Simulation summary

- Nb2RuB2 [#128]: r2SCAN meta-GGA V_zz at the Nb nucleus -3.50 ×10²¹ V/m², EFG asymmetry parameter η at the Nb site 0.36, magnitude of C_Q(Nb) 27.1 MHz, position of the highest-frequency peak in the niobium NQR spectrum 4.47 MHz, V_zz at the Ru nucleus -2.62 ×10²¹ V/m², EFG asymmetry parameter η at the Ru site 0.00
- Ba2LaAl2P4 [#12]: r2SCAN+rVV10 V_zz at the Ba nucleus -2.04 ×10²¹ V/m², EFG asymmetry parameter η at the Ba site 0.72, magnitude of C_Q(Ba) 11.7 MHz, position of the highest-frequency peak in the barium NQR spectrum 6.31 MHz, V_zz at the La nucleus 15.1 ×10²¹ V/m², EFG asymmetry parameter η at the La site 0.07
- SrRuIrAs2 [#119]: r2SCAN meta-GGA V_zz at the As nucleus 4.67 ×10²¹ V/m², EFG asymmetry parameter η at the As site 0.58, magnitude of C_Q(As) 35.1 MHz, position of the highest-frequency peak in the arsenic NQR spectrum 18.5 MHz
- NbS2 [#187]: r2SCAN+rVV10 V_zz at the Nb nucleus -7.81 ×10²¹ V/m², EFG asymmetry parameter η at the Nb site 0.10, magnitude of C_Q(Nb) 60.4 MHz, position of the highest-frequency peak in the niobium NQR spectrum 10.1 MHz, V_zz at the S nucleus -3.87 ×10²¹ V/m², EFG asymmetry parameter η at the S site 0.01
- SrIr4P3 [#123]: r2SCAN meta-GGA V_zz at the Sr nucleus -4.09 ×10²¹ V/m², EFG asymmetry parameter η at the Sr site 0.00, magnitude of C_Q(Sr) 30.2 MHz, position of the highest-frequency peak in the strontium NQR spectrum 5.03 MHz
- Mg5InAl [P4/mmm]: r2SCAN meta-GGA V_zz at the In nucleus 6.65 ×10²¹ V/m², EFG asymmetry parameter η at the In site 0.00, magnitude of C_Q(In) 124 MHz, position of the highest-frequency peak in the indium NQR spectrum 20.7 MHz, V_zz at the Al nucleus 1.66 ×10²¹ V/m², EFG asymmetry parameter η at the Al site 0.00
- La3Ga5ZrO14 [#150]: r2SCAN meta-GGA V_zz at the La nucleus -8.36 ×10²¹ V/m², EFG asymmetry parameter η at the La site 0.48, magnitude of C_Q(La) 41.7 MHz, position of the highest-frequency peak in the lanthanum NQR spectrum 8.72 MHz, V_zz at the Zr nucleus -6.06 ×10²¹ V/m², EFG asymmetry parameter η at the Zr site 0.00
- K3WOS3Cl [Pca21]: r2SCAN+rVV10 V_zz at the Cl nucleus 0.94 ×10²¹ V/m², EFG asymmetry parameter η at the Cl site 0.47, magnitude of C_Q(Cl) 1.85 MHz, position of the highest-frequency peak in the chlorine NQR spectrum 0.958 MHz
- Na2Y2ZrSe6 [#12]: r2SCAN+rVV10 V_zz at the Zr nucleus -1.64 ×10²¹ V/m², EFG asymmetry parameter η at the Zr site 0.49, magnitude of C_Q(Zr) 6.96 MHz, position of the highest-frequency peak in the zirconium NQR spectrum 2.00 MHz
- Rb2Tl2Te2S [#12]: r2SCAN+rVV10 V_zz at the Te nucleus -18.6 ×10²¹ V/m², EFG asymmetry parameter η at the Te site 0.10, V_zz at the S nucleus 21.6 ×10²¹ V/m², EFG asymmetry parameter η at the S site 0.02, magnitude of C_Q(S) 36.3 MHz, position of the highest-frequency peak in the sulfur NQR spectrum 18.1 MHz
- ZrNi2Pt [I-4m2]: r2SCAN meta-GGA V_zz at the Zr nucleus -4.69 ×10²¹ V/m², EFG asymmetry parameter η at the Zr site 0.00, magnitude of C_Q(Zr) 20.0 MHz, position of the highest-frequency peak in the zirconium NQR spectrum 5.99 MHz
- YZrPd2 [#123]: r2SCAN meta-GGA V_zz at the Pd nucleus -4.58 ×10²¹ V/m², EFG asymmetry parameter η at the Pd site 0.00, magnitude of C_Q(Pd) 73.1 MHz, position of the highest-frequency peak in the palladium NQR spectrum 21.9 MHz
- Rb2SrMgI6 [#148]: r2SCAN+rVV10 V_zz at the I nucleus 19.1 ×10²¹ V/m², EFG asymmetry parameter η at the I site 0.05, magnitude of C_Q(I) 318 MHz, position of the highest-frequency peak in the iodine NQR spectrum 95.2 MHz
- Ti5Pt6Al [#65]: r2SCAN meta-GGA V_zz at the Al nucleus 0.80 ×10²¹ V/m², EFG asymmetry parameter η at the Al site 0.27, magnitude of C_Q(Al) 2.83 MHz, position of the highest-frequency peak in the aluminum NQR spectrum 0.837 MHz
- Y4SnGeC [#63]: r2SCAN meta-GGA V_zz at the C nucleus 1.21 ×10²¹ V/m², EFG asymmetry parameter η at the C site 0.01
- Ta3MoMn2 [#123]: r2SCAN meta-GGA V_zz at the Mo nucleus 3.77 ×10²¹ V/m², EFG asymmetry parameter η at the Mo site 0.00, magnitude of C_Q(Mo) 2.01 MHz, position of the highest-frequency peak in the molybdenum NQR spectrum 0.602 MHz, V_zz at the Mn nucleus -1.74 ×10²¹ V/m², EFG asymmetry parameter η at the Mn site 0.00
- Ti3CrIn2C2 [#156]: r2SCAN meta-GGA V_zz at the Cr nucleus 1.56 ×10²¹ V/m², EFG asymmetry parameter η at the Cr site 0.00, magnitude of C_Q(Cr) 5.66 MHz, position of the highest-frequency peak in the chromium NQR spectrum 2.83 MHz
- Sr3In4Ge4 [#71]: r2SCAN meta-GGA V_zz at the In nucleus -4.27 ×10²¹ V/m², EFG asymmetry parameter η at the In site 0.05, magnitude of C_Q(In) 79.6 MHz, position of the highest-frequency peak in the indium NQR spectrum 13.3 MHz
- VRu3 [Pmm2]: r2SCAN meta-GGA V_zz at the V nucleus -1.30 ×10²¹ V/m², EFG asymmetry parameter η at the V site 0.64, magnitude of C_Q(V) 1.64 MHz, position of the highest-frequency peak in the vanadium NQR spectrum 0.336 MHz
- RbAuH4 [#15]: r2SCAN meta-GGA V_zz at the Rb nucleus 0.62 ×10²¹ V/m², EFG asymmetry parameter η at the Rb site 0.42, magnitude of C_Q(Rb) 2.01 MHz, position of the highest-frequency peak in the rubidium NQR spectrum 1.04 MHz
- Ra5HO4 [#12]: r2SCAN meta-GGA V_zz at the H nucleus -0.02 ×10²¹ V/m²
- LaH(CN2) [P21/m]: r2SCAN meta-GGA V_zz at the La nucleus 8.58 ×10²¹ V/m², EFG asymmetry parameter η at the La site 0.16, magnitude of C_Q(La) 42.7 MHz, position of the highest-frequency peak in the lanthanum NQR spectrum 9.13 MHz, V_zz at the C nucleus -4.15 ×10²¹ V/m², EFG asymmetry parameter η at the C site 0.01
- LaNiGeSi [#63]: r2SCAN meta-GGA V_zz at the La nucleus -4.00 ×10²¹ V/m², EFG asymmetry parameter η at the La site 0.67, magnitude of C_Q(La) 19.9 MHz, position of the highest-frequency peak in the lanthanum NQR spectrum 4.07 MHz, V_zz at the Ni nucleus 1.16 ×10²¹ V/m², EFG asymmetry parameter η at the Ni site 0.19
- CaFe2SiC [Cmcm]: r2SCAN meta-GGA V_zz at the Ca nucleus 1.42 ×10²¹ V/m², EFG asymmetry parameter η at the Ca site 0.49, magnitude of C_Q(Ca) 1.40 MHz, position of the highest-frequency peak in the calcium NQR spectrum 0.293 MHz, V_zz at the Fe nucleus 3.58 ×10²¹ V/m², EFG asymmetry parameter η at the Fe site 0.22
- SrIr4Sn6 [I-42m]: r2SCAN meta-GGA V_zz at the Sr nucleus 9.68 ×10²¹ V/m², EFG asymmetry parameter η at the Sr site 0.00, magnitude of C_Q(Sr) 71.4 MHz, position of the highest-frequency peak in the strontium NQR spectrum 11.9 MHz
- Ba2SnTe2S2 [P21/m]: r2SCAN+rVV10 V_zz at the Sn nucleus 2.65 ×10²¹ V/m², EFG asymmetry parameter η at the Sn site 0.75, V_zz at the S nucleus 11.5 ×10²¹ V/m², EFG asymmetry parameter η at the S site 0.10, magnitude of C_Q(S) 19.4 MHz, position of the highest-frequency peak in the sulfur NQR spectrum 9.69 MHz
- KCeAgS3 [#63]: r2SCAN+rVV10 V_zz at the K nucleus 0.29 ×10²¹ V/m², EFG asymmetry parameter η at the K site 0.35, magnitude of C_Q(K) 0.417 MHz, position of the highest-frequency peak in the potassium NQR spectrum 0.213 MHz, V_zz at the Ag nucleus -3.86 ×10²¹ V/m², EFG asymmetry parameter η at the Ag site 0.23
- KPuIrO6 [#74]: r2SCAN+U V_zz at the K nucleus 0.57 ×10²¹ V/m², EFG asymmetry parameter η at the K site 0.96, magnitude of C_Q(K) 0.835 MHz, position of the highest-frequency peak in the potassium NQR spectrum 0.477 MHz
- Cu2SnTe2 [#15]: r2SCAN+rVV10 V_zz at the Cu nucleus 5.91 ×10²¹ V/m², EFG asymmetry parameter η at the Cu site 0.45, magnitude of C_Q(Cu) 31.4 MHz, position of the highest-frequency peak in the copper NQR spectrum 16.2 MHz, V_zz at the Sn nucleus -6.61 ×10²¹ V/m², EFG asymmetry parameter η at the Sn site 0.44
- MgMnRu2C [P4/mmm]: r2SCAN meta-GGA V_zz at the Mg nucleus -0.73 ×10²¹ V/m², EFG asymmetry parameter η at the Mg site 0.01, magnitude of C_Q(Mg) 3.53 MHz, position of the highest-frequency peak in the magnesium NQR spectrum 1.06 MHz, V_zz at the Mn nucleus -10.1 ×10²¹ V/m², EFG asymmetry parameter η at the Mn site 0.33
- YHfRh2 [#123]: r2SCAN meta-GGA V_zz at the Rh nucleus -0.74 ×10²¹ V/m², EFG asymmetry parameter η at the Rh site 0.00
- ZnMnPa2O8 [#5]: r2SCAN meta-GGA V_zz at the Zn nucleus -4.75 ×10²¹ V/m², EFG asymmetry parameter η at the Zn site 0.05, magnitude of C_Q(Zn) 14.0 MHz, position of the highest-frequency peak in the zinc NQR spectrum 4.20 MHz, V_zz at the Mn nucleus -2.22 ×10²¹ V/m², EFG asymmetry parameter η at the Mn site 0.37